First-principles data

## SnS₂(111) slab (Fd3̄m, no. 227), terminated by half a layer of Sn over 4 S
DFT-r2SCAN results
outer atoms move out from slab middle (Sn): 0.04 Å